Task: estimate the DFT (LDA) result for tetragonal Rh₄NiPtAl₆ [P4/mmm, tetragonal].
Answer: N(E) within ~0.4 eV of E_F 0.363 states/eV per atom

Task: estimate the r2SCAN+rVV10 result for trigonal Pt₂GeS₆ [P3̄1m, trigonal].
Answer: net spin moment 0.00 μ_B/atom

Task: estimate the r2SCAN+rVV10 result for tetragonal BaTiO₃(110) covered by orthorhombic PrScO₃(100).
Answer: work of interfacial separation 2.86 J/m², shortest distance across the interface 1.97 Å and interface dipole barrier -0.02 eV

Task: estimate the r2SCAN+rVV10 result for trigonal Ba₂YS₃ [P3̄m1, trigonal].
Answer: main component V_zz of the EFG tensor at Ba -6.35 ×10²¹ V/m², Ba quadrupolar asymmetry parameter η_Q 0.00, magnitude of the Ba quadrupole coupling constant 36.2 MHz, highest-frequency Ba NQR line 18.1 MHz, main component V_zz of the EFG tensor at Y 2.31 ×10²¹ V/m² and Y quadrupolar asymmetry parameter η_Q 0.00

Q: What does optB86b-vdW give for Fe3IrSi4 [R3]?
A: The N(E) within ~0.4 eV of E_F is 0.752 states/eV per atom, the spin polarization near the Fermi level is 4.23 % and the maximum spin magnetic moment on a single atom is 0.413 μ_B.

Task: estimate the DFT-r2SCAN result for monoclinic TaPdPt₃ [C2/c, monoclinic].
Answer: main component V_zz of the EFG tensor at Ta 11.5 ×10²¹ V/m², magnitude of the Ta quadrupole coupling constant 881 MHz, highest-frequency Ta NQR line 187 MHz, main component V_zz of the EFG tensor at Pd -7.50 ×10²¹ V/m² and Pd quadrupolar asymmetry parameter η_Q 0.89

Task: estimate the DFT-r2SCAN result for hexagonal GaZr₄N₂S [P6̄m2, hexagonal].
Answer: n(N 2p) per atom summed over filled states 4.0, nitrogen 2p band centre (filled states only, Fermi level at zero) -5.55 eV, n(S 3p) per atom summed over filled states 4.6 and sulfur 3p band centre (filled states only, Fermi level at zero) -5.65 eV

Task: estimate the r2SCAN+rVV10 result for SrSb2F12 [P-1].
Answer: rms vibrational amplitude of F in the a direction at 298 K 0.134 Å, root-mean-square displacement of fluorine atoms along b at 298 K 0.133 Å and r.m.s. amplitude of thermal vibration of F along the c-axis at T = 298 K 0.136 Å

Task: estimate the r2SCAN+rVV10 result for monoclinic MnTe₂S₆ [C2/m, monoclinic] (remark: may be too low, without LO-TO splitting).
Answer: max. phonon frequency 369 cm-1

Task: estimate the r2SCAN+rVV10 result for monoclinic C₁₂H₁₁N₅O₂S [Pc, monoclinic].
Answer: calculated electronic band gap 1.74 eV

Task: estimate the DFT-r2SCAN result for a (0001)-oriented surface of C14 SrMg₂ [P6₃/mmc, hexagonal] (top layer a half layer of Mg, then Sr).
Answer: E_vac − E_F 2.59 eV

Task: estimate the DFT-HSE06 result for rhombohedral MgLaLuSiO₆ [R3, rhombohedral] (remark: doubtful: it includes the strain energy of another functional's geometry).
Answer: E_mix (ref. MgLa₂SiO₆ and MgLu₂SiO₆, both R3̄) 20.84 meV/atom

Experimentally, Mg2Pb (Fm-3m) has a shear modulus of 28.4 GPa (Voigt average from measured stiffnesses), a Young's modulus of 68.2 GPa, a Poisson's ratio of 0.21, a C11 of 71.7 GPa and a C12 of 22.1 GPa.
Task: estimate the vdW-DF3-opt2 result for antifluorite Mg₂Pb.
Answer: isotropic modulus of rigidity 24.1 GPa, effective isotropic Young modulus Y 59.3 GPa, isotropic Poisson ratio ν 0.229, second-order elastic constant C11 62.8 GPa, second-order elastic constant C12 23.3 GPa and second-order elastic constant C13 23.3 GPa

Task: estimate the r2SCAN+rVV10 with HSE06 band edges result for a vacant Se site in monoclinic PdGeSeS₂ [C2/m, monoclinic] (remark: further charges may be stable).
Answer: zero-phonon energy for hole capture at a centre of charge -1 1.58 eV, reorganisation energy λ for hole capture by a centre of charge -1 0.26 eV, mean energy of the phonons coupled to hole capture by a centre of charge -1 30 meV, HR factor S, lower limit (h⁺ capture, charge state -1) 8.9, classical hole capture barrier from the configuration coordinate diagram (initial charge -1) 1.64 eV and luminescence band maximum for radiative capture of a hole by the defect with charge -1 1.32 eV

Task: estimate the DFT-r2SCAN result for orthorhombic Sr₄In₃Si [Pmm2, orthorhombic].
Answer: formation energy -0.53 eV per atom

Task: estimate the DFT-r2SCAN result for orthorhombic Ti₃ZnB₄ [Pmmm, orthorhombic].
Answer: main component V_zz of the EFG tensor at Zn -0.39 ×10²¹ V/m², Zn quadrupolar asymmetry parameter η_Q 0.33, magnitude of the Zn quadrupole coupling constant 1.16 MHz and highest-frequency Zn NQR line 0.342 MHz

Task: estimate the DFT-r2SCAN result for Sr2CaTi3O9 [P4/mmm] (remark: has imaginary modes; without LO-TO splitting).
Answer: highest phonon wavenumber at q = 0 (without LO–TO splitting) 821 cm-1

Q: What does r2SCAN+rVV10 give for orthorhombic Ba₂Au₃Bi₅ [Ibam, orthorhombic]?
A: The volume is 30.8 Å^3/atom.

Task: estimate the DFT-r2SCAN result for tetragonal Na₂TlTaO₄ [I4̄2m, tetragonal].
Answer: m_e* in the ab plane 0.58 m_e and m_e* along c 0.94 m_e

Q: What does r2SCAN shifted to the HSE06 gap + spin-orbit coupling give for monoclinic C₁₂H₁₀O₁₂Pb₃ [C2/c, monoclinic]?
A: The refractive index at 589 nm in a direction 17° from the a axis is 1.85, the RI at 589 nm (20° from the c axis) is 1.89 and the refractive index along the b axis at 589 nm is 1.91.

Task: estimate the DFT-PBEsol result for Ca3Ga2O6 [I4/mmm].
Answer: static relative permittivity 63.2

Task: estimate the r2SCAN+rVV10 result for Hf₂₁.₆Al₉.₄Zr₃.₈O₆₅.₁ glass (remark: a learned potential made the glass; this method failed its lab check; its conductivities tend to be low).
Answer: harmonic (Allen-Feldman) thermal conductivity at 600 K 1.05 W m⁻¹ K⁻¹

Task: estimate the DFT-PBEsol result for tetragonal Cd₄SSeTe₂ [P4̄2m, tetragonal] (+2.25% [001]/[100] shear strain).
Answer: E_strained − E_unstrained 0.948 meV/atom and τ 0.449 GPa

Q: What does r2SCAN with HSE06 band edges give for a substitutional S impurity at the F site in orthorhombic BaCa₂(CO₃)₂F₂ [Cmcm, orthorhombic] (under the most favorable growth conditions for the defect)?
A: The formation energy E_f of the defect with charge +1 for a Fermi level at the top of the valence band is 0.39 eV, the formation energy E_f of the defect with charge 0 for a Fermi level at the top of the valence band is 2.71 eV and the formation energy E_f of the defect with charge -1 for a Fermi level at the top of the valence band is 5.79 eV.

Q: What does DFT-HSE06 give for orthorhombic Mg₂ZnSeS₂ [Cmc2₁, orthorhombic]?
A: The calculated direct band gap is 3.81 eV and the calculated fundamental gap including spin–orbit effects is 3.74 eV.

Experimentally, LiInS2 (Pna21) has a density of 3.54 g/cm³ (orthorhombic).
Q: What does DFT-r2SCAN give for LiInS2 [Pna21]?
A: The formation energy relative to the convex hull is 0.0 meV/atom, the cohesive energy per atom is 3.61 eV per atom and the density ρ is 3.37 g cm⁻³.

Q: What does DFT-HSE06 give for a substitutional Li impurity at the Hg site in stannite-type Cu₂HgSiTe₄?
A: The acceptor ionization energy (0/−) is 0.02 eV and the acceptor level (0/−) below E_c is 0.82 eV.

Task: estimate the r2SCAN and r2SCAN+rVV10 result for monoclinic CuAl₅Te₈ [C2, monoclinic].
Answer: maximum Pockels coefficient r_max 3.33 pm/V, maximum electro-optic figure of merit n³r 71.9 pm/V and largest n³r divided by the dielectric constant along the field 7.31 pm/V

Task: estimate the PET-MAD-S 1.6 (machine-learned potential) result for tetragonal Y₄Ag₃Cd [P4/mmm, tetragonal].
Answer: volume 24.4 Å^3/atom

Q: What does DD-RSH-CAM give for a vacant Sb site in tetragonal Ga₄GeSb₂Te [I4̄2m, tetragonal] (remark: further charges may be stable)?
A: The transition level (+/−) above E_v is 0.43 eV, the transition level (+/−) below E_c is 0.49 eV, the transition level (−/3−) above E_v is 0.91 eV and the transition level (−/3−) below E_c is 0.02 eV.

Task: estimate the DFT-r2SCAN result for trigonal Al₃B [P3̄m1, trigonal].
Answer: volume 13.6 Å^3/atom

Task: estimate the r2SCAN+rVV10 result for orthorhombic Cd₄Se₃S [Pmn2₁, orthorhombic] (calculated at 300 K).
Answer: 100 × F_cubic/F_harmonic at classical thermal displacements 24, % of heat-carrying phonon scattering from 4ph processes 41 and percentage of lattice thermal conductivity from wave-like tunnelling 3